Computed values

Calculations on Li2B2S5 (Cmcm) with TASK yield a theoretical Eg^dir − Eg (TASK) of 0.00 eV. Calculations on ferruccite (sodium borofluoride) with TASK yield a theoretical Eg^dir − Eg (TASK) of 0.25 eV.